With r2SCAN+rVV10, we obtain for Cd₂Mg₆S₅Te₃ in P3m1, trigonal ((0001) plane strained biaxially by -0.5%) an effective mass of electrons of 0.28 mₑ.

With r2SCAN+rVV10, we obtain for K₂CeBiSe₄ in P2/m, monoclinic an effective mass of electrons of 0.42 mₑ.